Computed values

With DFT (r2SCAN), we obtain for LiCuZn6 (space group Pmm2, orthorhombic) a formation energy per atom of -0.12 eV/atom.
Calculations on Y2PdSb2 (space group P6_3mc, hexagonal) with r2SCAN+rVV10 yield a formation energy per atom of -1.26 eV/atom.
With DFT (r2SCAN), we obtain for BaSr3Ca2Mo2O12 (space group R3m, rhombohedral) a formation energy per atom of -2.88 eV/atom.
With DFT (PBEsol), we obtain for Zr5Ag2H8 (space group I4/mmm, tetragonal) a formation energy per atom of -0.54 eV/atom.